First-principles data

Bi₄V₂O₁₁ (#1) by r2SCAN => E_above_hull 1 meV per atom, E_coh per atom 4.81 eV atom⁻¹, calculated density 7.77 g/cm³, DFT+SOC formation energy -1.771 eV atom⁻¹
Mo₆Ag (#69), (010)-oriented surface, film thickness 11.0 Å by r2SCAN+D3(BJ)-ATM => surface energy 2.9 J/m²
LiSn₂SeS₃ (#166) by r2SCAN => Fermi-level DOS projected onto Sn 5s orbitals (per eV per Sn atom) 0.42, Fermi-level DOS projected onto Sn 5p orbitals (per eV per Sn atom) 0.020, Fermi-level DOS projected onto Se 4p orbitals (per eV per Se atom) 0.16, Fermi-level DOS projected onto S 3p orbitals (per eV per S atom) 0.42
KTaB2O6 (Pmn21), holes by HSE06 + SOC => Seebeck coefficient at 300 K and a carrier concentration of 1e+18 cm⁻³ 715 μV K⁻¹, Seebeck coefficient at 300 K and a carrier concentration of 1e+19 cm⁻³ 517 μV K⁻¹, Seebeck coefficient at 300 K and a carrier concentration of 1e+20 cm⁻³ 318 μV K⁻¹, Seebeck coefficient at 300 K and a carrier concentration of 1e+21 cm⁻³ 124 μV K⁻¹
RhTe5 (Cmmm) by r2SCAN+rVV10 => imaginary part of the interband dielectric function at 0.5 eV 31, imaginary part of the interband dielectric function at 0.75 eV 71, imaginary part of the interband dielectric function at 1 eV 49, imaginary part of the interband dielectric function at 1.25 eV 51, imaginary part of the interband dielectric function at 1.5 eV 31, imaginary part of the interband dielectric function at 2 eV 20
Zr₃CBi (#63) by r2SCAN => volume 20 A^3/atom
K₄Au₈Ga (#12) by r2SCAN => plasma frequency 2.80 eV, root mean square (RMS) electron velocity on the Fermi surface 5.76 ×10⁵ m/s, ρ_0λ product 39.1 ×10⁻¹⁶ Ω m², plasma frequency along the direction where it is lowest 1.76 eV, highest plasma frequency ω_p in any direction 4.07 eV, ρλ along the most favorable axis 21.2 ×10⁻¹⁶ Ω m²
Mo₂Si₃C₅ (#8), neutral Hᵢ, 30-atom supercell by HISS (remark: doubtful: the average over energy may be far from the value at the Fermi level itself, and can even change the other way) => density of states within about 0.4 eV of the Fermi energy 0.171 states/eV per atom
CdInSbTe (#160) by r2SCAN+rVV10 => average phonon frequency of the Cd atoms 94 cm⁻¹, average phonon frequency of the In atoms 114 cm⁻¹, average phonon frequency of the Sb atoms 122 cm⁻¹, average phonon frequency of the Te atoms 106 cm⁻¹
CaEuAu₂Ge₂ (#44) by r2SCAN => volume 22 A^3/atom
ordered Zn₂AsI₀.₅Br₀.₅ (#82), (100) biaxial strain, ε = +1.6% by GW (G₀W₀@HSE06) => calculated band gap 2.5 eV
LaCo₂Ga₂B (#123) by r2SCAN + SOC => net spin magnetization 0.23 T
Al5P3S3 (Pmm2), at 300 K by r2SCAN => median velocity of phonons carrying heat along the best-conducting direction 2.8 km s⁻¹, median lifetime of heat-carrying phonons along the direction of highest thermal conductivity 30 ps
CsAuF₃ (#12) by r2SCAN => conduction-band effective mass 1.10 m₀
C10H8N2 (P21/c) by HSE06 => calculated band gap 4.0 eV
Ca₂MgO₃ (#71) by r2SCAN => K_0 127 GPa
PdAsS (#198) by r2SCAN => plasma frequency 2.89 eV, root mean square (RMS) electron velocity on the Fermi surface 3.24 ×10⁵ m/s, ρ_0λ product 21.7 ×10⁻¹⁶ Ω m²
Sr3Pd3In (Cmcm) by r2SCAN => modulus of rigidity (G) 19.5 GPa, E-modulus 51.7 GPa, negative ratio of transverse to axial strain 0.32, calculated density 6.25 g/cm³, bulk modulus 48.2 GPa, elastic anisotropy index Aᵁ 0.19
LiYRhAs (F-43m) by PET-MAD-S 1.6 (machine-learned potential) => lowest optical phonon frequency at Γ (imaginary shown as negative) 106.3 cm⁻¹
film of scandium monosulfide (100) on tribarium silicate (001) by r2SCAN+rVV10 => shortest film–substrate distance 1.90 Å, interface dipole barrier 3.28 eV
ErRu2Ge2 (I4/mmm) by r2SCAN => maximum phonon frequency 300 cm⁻¹, phonon band center 174 cm⁻¹, Debye temperature from the mean phonon frequency 334 K, widest gap in the phonon density of states 0 cm⁻¹, E_ZPE 32.4 meV per atom, constant-volume specific heat (Cv, 298 K) 0.226 J g⁻¹ K⁻¹
Sc₃GaS₆ (#146) by r2SCAN => K_0 87 GPa
Sr₂AuGa₄Ge₃ (#115) by r2SCAN => principal EFG component V_zz at the Sr site 1.61 ×10²¹ V/m², strontium electric field gradient (EFG) asymmetry parameter 0.46, magnitude of the Sr quadrupole coupling constant 11.9 MHz, highest Sr NQR frequency 1.95 MHz
FrNaH2 (P4/nmm), (100) surface, 4.5 Å film by MS-PBEl => CBM depth below vacuum 0.5 eV
MgEr–aluminum nitride (101̄0) interface by r2SCAN => γ_int 0.96 J/m²
ZnInPO (#26), uniaxial strain ε = -0.75% along [100] by r2SCAN => density of states within about 0.2 eV of the Fermi energy 0.049 states/eV per atom, energy relative to the unstrained structure 0.356 meV per atom, uniaxial stress (tension positive) -0.801 GPa
La₂Pd₂O₅ (#84), Pd_La by r2SCAN with HSE06 band edges (remark: further charges may be stable) => unpaired electron number in the q = 0 state 1, unpaired electron number in the q = -1 state 0.00
LaY₃V₄O₁₆ (#21), at a temperature of 600 K by r2SCAN => phononic part of the thermal conductivity for heat flow along the crystallographic a axis 3.9 W/(m K), lattice thermal conductivity along the b axis 2.8 W/(m K), lattice thermal conductivity along the c axis 2.8 W/(m K)
RhAs₂ (#14), free carriers (electrons) by HSE06 + SOC => Seebeck coefficient at 600 K and a carrier concentration of 1e+18 cm⁻³ -648 μV K⁻¹, Seebeck coefficient at 600 K and a carrier concentration of 1e+19 cm⁻³ -528 μV K⁻¹, Seebeck coefficient at 600 K and a carrier concentration of 1e+20 cm⁻³ -336 μV K⁻¹, Seebeck coefficient at 600 K and a carrier concentration of 1e+21 cm⁻³ -159 μV K⁻¹
Ir₄CuPd₃ (#42) by PET-OMat-S (machine-learned potential) => modulus of rigidity (Hill average) 83.96 GPa, Hill Young's modulus E_H 226.2 GPa, ν (Hill average) 0.347, longitudinal wave speed c_L in a polycrystal 4.659 km s⁻¹, transverse sound velocity v_t of the polycrystalline aggregate 2.256 km s⁻¹, Debye temperature Θ_D from the average sound velocity 309.6 K
AcNiReO₆ (#149) by r2SCAN+U => average spin moment per Ni atom including induced moments 2 μB
SrCa₂Bi₂ (#164) by r2SCAN and r2SCAN+rVV10 => electronic contribution to the dielectric constant 8.02, ionic contribution to the dielectric constant 5.23, RI 2.83, Δn 0.133, R (below E_g) 0.229, α_el 31.4 Å³ per formula unit